Calculated properties

1. Hf3W/a-HfO2 stack: r2SCAN with HSE06 band edges (remark: a learned potential made the glass; doubtful) hole injection barrier 4.513 eV
2. crystalline Hf3MoN4/a-HfO2 stack, with 2 O/nm² at the interface: r2SCAN with HSE06 band edges (remark: a learned potential made the glass; doubtful) hole injection barrier 4.177 eV
3. CrNi/a-HfSiO4 stack: r2SCAN with HSE06 band edges (remark: a learned potential made the glass; doubtful) hole injection barrier 4.249 eV
4. a-Al0.9Sc0.1O1.5 on GaN: r2SCAN with hybrid band edges (remark: a learned potential made the glass) hole barrier from GaN into Al0.9Sc0.1O1.5 1.421 eV
5. TcY/a-Al2O3 stack: r2SCAN with HSE06 band edges (remark: a learned potential made the glass; doubtful) hole injection barrier 4.997 eV
6. a-Nd2O3 on GaN: r2SCAN with hybrid band edges (remark: a learned potential made the glass; 4f levels left out) hole barrier from GaN into Nd2O3 0.129 eV
7. a-Nb0.8Er0.2O2.3 on GaN: r2SCAN with hybrid band edges (remark: a learned potential made the glass; 4f levels left out) hole barrier from GaN into Nb0.8Er0.2O2.3 1.21 eV
8. a-Al0.7Si0.3O0.37N0.86 on GaN: r2SCAN with hybrid band edges (remark: a learned potential made the glass) hole barrier from GaN into Al0.7Si0.3O0.37N0.86 0.039 eV
9. Zr3Pd/a-SiO2 stack: r2SCAN with HSE06 band edges (remark: a learned potential made the glass; doubtful) hole injection barrier 5.53 eV
10. Bi3Sc/a-Al2O3 stack: r2SCAN with HSE06 band edges (remark: a learned potential made the glass; doubtful) hole injection barrier 4.306 eV
11. a-In2O3 on GaN: r2SCAN with hybrid band edges (remark: a learned potential made the glass) hole barrier from GaN into In2O3 1.083 eV
12. crystalline Mo3TaN4/a-ZrO2 stack: r2SCAN with HSE06 band edges (remark: a learned potential made the glass; doubtful) hole injection barrier 4.126 eV